Simulation summary

With r²SCAN, we obtain for BeSe2Zn (Pmn2_1) a cell volume V (16 atoms) of 317.6 Å³.

Calculations on Ge3PbSc4 (Cm) with LDA yield a cell volume V of 309.5 Å³, a number of atoms in the cell of 16 and a volume per atom of 19.35 Å³.

Calculations on CoPd2RuSi2 (P-4m2) with r²SCAN yield a cell volume V (Z = 1) of 81.60 Å³.

With PBEsol, we obtain for ilmenite-type manganese metagermanate (R-3) a cell volume V (hexagonal axes, Z = 6) of 310.9 Å³.

With PBEsol, we obtain for MoV2W (Fm-3m) a cell volume V (16 atoms) of 224.9 Å³.

Calculations on CoRh2Ti3 (P4/mmm) with BEEF-vdW yield a cell volume V of 87.13 Å³ and a number of formula units Z of 1.

With r2SCAN+rVV10, we obtain for FeB-type lanthanum monosilicide a cell volume V of 204.7 Å³ and a number of atoms in the cell of 8.

With SevenNet-l3i5 (machine-learned potential), we obtain for Al2AgAuO4 (P-6m2) a cell volume V (Z = 1) of 91.77 Å³.

Calculations on B2BaNi2 (I4/mmm) with r²SCAN yield a cell volume V (10 atoms) of 151.2 Å³.

Calculations on Bi2CoZr4 (I4/mcm) with r²SCAN yield a cell volume V of 647.1 Å³ and a number of atoms in the cell of 28.

With BEEF-vdW, we obtain for AlAu (Cm) a cell volume V (12 atoms) of 207.9 Å³ and a volume per atom of 17.32 Å³.

Calculations on A15 Nb3Ge (Pm-3n) with r2SCAN0 yield a cell volume V (8 atoms) of 134.4 Å³.

Calculations on O6RbScTi2 (C2/c) with r²SCAN yield a cell volume V of 662.4 Å³ and a number of formula units Z of 4.

With LDA, we obtain for Ga3InSe4 (P3m1) a cell volume V of 199.6 Å³, a number of formula units Z of 1 and a volume per atom of 24.95 Å³.

With PET-OMat-S (machine-learned potential), we obtain for CrMo7W (Fmm2) a cell volume V of 554.4 Å³, a number of atoms in the cell of 36 and a volume per atom of 15.40 Å³.

Calculations on Heusler AlV3 with PET-OMAD-S (machine-learned potential) yield a cell volume V (16 atoms) of 215.0 Å³ and a volume per atom of 13.44 Å³.

Calculations on strontium molybdate(VI) (SrMoO4) (R-3m) with PBEsol yield a cell volume V (hexagonal axes) of 214.2 Å³, a number of formula units Z of 3 and a volume per atom of 11.90 Å³.

Calculations on FeGeNb (Pnma) with r2SCAN+rVV10 yield a cell volume V (12 atoms) of 167.9 Å³.

With PBEsol, we obtain for Bi2CsH2Rb (P1) a cell volume V of 200.9 Å³ and a number of formula units Z of 1.

With r2SCAN+U, we obtain for alpha-manganous sulfate a cell volume V of 291.4 Å³ and a number of atoms in the cell of 24.

With HSE12s, we obtain for Fe2Ni (C2/m) (remark: doubtful) a cell volume V (Z = 2) of 76.09 Å³.

Calculations on Ag3AuSb4Te4 (Pc) with r2SCAN+rVV10 yield a cell volume V (24 atoms) of 670.3 Å³.

Calculations on Mg4S2SeTe (Amm2) with r²SCAN yield a cell volume V of 417.4 Å³ and a number of formula units Z of 2.

With PET-OMat-S (machine-learned potential), we obtain for MoTa2W (Fm-3m) a cell volume V (16 atoms) of 271.4 Å³ and a volume per atom of 16.96 Å³.

Calculations on spinel CdFe2O4 (Fd-3m) with MACE-MPA-0 (machine-learned potential) (remark: not the ground state) yield a cell volume V of 694.6 Å³ and a number of atoms in the cell of 56.

Calculations on FeMgO4V (Imma) with r2SCAN+U yield a cell volume V of 293.7 Å³ and a number of atoms in the cell of 28.

Calculations on MgMoSc (P4/nmm) with r²SCAN yield a cell volume V of 121.9 Å³ and a number of formula units Z of 2.

With r2SCANh, we obtain for AsIn4P3 (Amm2) a cell volume V of 419.2 Å³ and a number of formula units Z of 2.

Calculations on BaBi2CaSb2 (Cm) with PBE yield a cell volume V of 429.1 Å³ and a number of atoms in the cell of 12.

Calculations on Fe2LiN3Sr2 (C2/c) with r²SCAN yield a cell volume V (32 atoms) of 489.0 Å³.

With PBEsol, we obtain for AgIO2Sr2 (R-3m) a cell volume V (hexagonal axes) of 435.7 Å³, a number of formula units Z of 3 and a volume per atom of 24.20 Å³.

With HSE06, we obtain for dilanthanum triselenide (La2Se3) (P2_1/m) a cell volume V (Z = 2) of 304.2 Å³.